DFT results

[DFT-r2SCAN] MgMn2Pd3 [P2/m, No. 10]: maximum local spin magnetic moment μ_spin within a sphere = 4.15 Bohr magnetons
[DFT-PBEsol] PbZn3S4 [P-43m, No. 215]: electron band mass = 0.32 m_e
[DFT-r2SCAN] Zr4FeAg [P4/mcc, No. 124]: mean Bader basin volume V_Bader of Zr = 19.2 Å^3, mean Bader basin volume V_Bader of Fe = 20.5 Å^3, mean Bader basin volume V_Bader of Ag = 23.8 Å^3
[r²SCAN+rVV10 with HSE06 band edges] Cmcm ZrSi2(021) on R-3 ZnPtF6(12-32), fit 2 (remark: this method failed a lab check: a barrier's change between two metals on one substrate): n-SBH = 1.03 eV, p-SBH = 3.24 eV
[r²SCAN with HSE06 band edges] Sr6Sc2Al4O15 [C2, No. 5], Al-on-Sc antisite, in the growth that favours it most (remark: further charges may be stable): formation energy (charge +2, Fermi level at VBM) = -0.48 eV, formation energy (charge -1, Fermi level at VBM) = 6.24 eV, formation energy (charge -2, Fermi level at VBM) = 11.23 eV
[HSE06 + spin-orbit coupling] MgAuO2 [Cmmm, No. 65], holes: (S²σ/τ)_max at T = 300 K = 3.4 ×10¹⁰ W/(m K² s), (S²σ/τ)_max at T = 600 K = 9.5 ×10¹⁰ W/(m K² s), (S²σ/τ)_max at T = 900 K = 18 ×10¹⁰ W/(m K² s)
[DFT-r2SCAN] BaNpO4(OH)·H2O [P-1, No. 2]: mean Bader charge on barium atoms = 1.69 e, mean Bader charge on neptunium atoms = 2.94 e, mean Bader charge on oxygen atoms = -1.08 e, mean Bader charge on hydrogen atoms = 0.61 e
[r²SCAN with independent particles and HSE06's gap] monoclinic aluminum orthoniobate, gap: HSE06, wavelength: 589, thickness: 500: polarization anisotropy of the absorption onset = 0.18 eV, optical absorption coefficient α at 589 nm = 0.00 per μm, theoretical maximum solar cell efficiency for a film 500 nm thick = 0.0 %, independent-particle electronic dielectric constant = 3.88, Abbe number = 34.5
[DFT-r2SCAN] K6SnF12 [R-3]: distance between the nearest tin and fluorine atoms = 1.98 Å, F–F nearest-neighbor distance = 2.36 Å, distance between the nearest potassium and fluorine atoms = 2.57 Å
[DFT-r2SCAN] ditantalum boride [I4/mcm, No. 140]: percent a-axis strain at 1% volumetric strain = 0.33, percent expansion of the c axis for 1% volume expansion = 0.35
[DFT-r2SCAN] Cu3AsSeS3 [Cm, No. 8] (remark: may be too low, without LO-TO splitting): maximum phonon frequency = 330 1/cm
[DFT-r2SCAN] Ba4CdRe2O12 [R3m]: electron band mass = 2.80 m_e
[DFT-r2SCAN] C40 TaSi2 [P6422]: unscreened plasma energy of the conduction electrons = 3.65 eV, minimum Drude plasma frequency over polarization directions = 3.34 eV, lowest-energy plasmon = 21.19 eV, percentage of solar radiation absorbed by an opaque slab = 50 %, luminous transmittance of a 10 nm thick film = 19 %, hyperbolic spectral bandwidth Δ(ħω) = 0.00 eV [measured: plasma energy 2.7 eV (optical)]
[DFT-r2SCAN] Ca12AgZn6 [Im-3, No. 204]: Zn–Zn nearest-neighbor distance = 2.51 Å, distance between the nearest calcium and zinc atoms = 2.98 Å, distance between the nearest calcium and silver atoms = 3.63 Å
[DFT-r2SCAN] La8GaGe2 [C2/m, No. 12]: mean Bader charge on lanthanum atoms = 0.69 e, mean Bader charge on gallium atoms = -1.77 e, mean Bader charge on germanium atoms = -1.89 e
[r²SCAN with HSE06 band edges] half-Heusler TiPtGe [F-43m, No. 216], Ti vacancy: no. of unpaired electrons for defect charge +2 = 0.00, no. of unpaired electrons for defect charge +1 = 1, no. of unpaired electrons for defect charge 0 = 0.00, no. of unpaired electrons for defect charge -1 = 1, no. of unpaired electrons for defect charge -2 = 2, no. of unpaired electrons for defect charge -3 = 1
[r²SCAN+rVV10 with HSE06 band edges] RbNdSe2(0001) on a CuBS2(103) substrate (remark: 4f levels left out): valence band offset ΔEv (positive if lower in CuBS2) = 2.10 eV, conduction band offset ΔEc (positive if lower in CuBS2) = 1.87 eV
[HSE06 + spin-orbit coupling] junction between InAlP (75% In) and InP (substrate: InP(110)): conduction band offset ΔEc (positive if lower in In0.75Al0.25P) = -0.226 eV, valence band offset ΔEv (positive if lower in InP) = -0.058 eV, calculated band gap of In0.75Al0.25P = 1.668 eV, calculated band gap of InP = 1.384 eV
[HSE06+BSE] Rb2LaScS4 [P-3m1, No. 164], on the lattice of Rb2YScS4 (remark: doubtful): Eb (lowest direct exciton) = 0.472 eV, first bright exciton energy EX = 2.737 eV, n(589 nm) with excitonic effects = 2.619
[DFT-r2SCAN] PtAg5, (10-10) surface slab, about 13 Å thick ({11-20} on the underlying hexagonal axes), with Au for the outermost Ag: calculated band gap = 0.00 eV
[r²SCAN with HSE06 band edges] Lu4Hf3O12 [P-1, No. 2], O vacancy, site 2i at 0.17 0.43 0.57 (remark: further charges may be stable): no. of unpaired electrons for defect charge +2 = 0.00, no. of unpaired electrons for defect charge +1 = 1, no. of unpaired electrons for defect charge 0 = 0.00
[DFT-r2SCAN] La3Ti2O4N3 [I-4m2, No. 119]: formation energy = -2.77 eV atom⁻¹
[r²SCAN+rVV10] Rb2TlInSe4 [I-4, No. 82]: mean Bader charge on rubidium atoms = 0.82 e, mean Bader charge on thallium atoms = 0.74 e, mean Bader charge on indium atoms = 1.12 e, mean Bader charge on selenium atoms = -0.87 e
[HSE06 + spin-orbit coupling] BaLaAuSe2S [Cmcm], holes: thermoelectric power at 300 K and a carrier density of 1e+18 cm⁻³ = 431 uV/K, thermoelectric power at 300 K and a carrier density of 1e+19 cm⁻³ = 242 uV/K, thermoelectric power at 300 K and a carrier density of 1e+20 cm⁻³ = 107 uV/K, thermoelectric power at 300 K and a carrier density of 1e+21 cm⁻³ = 55 uV/K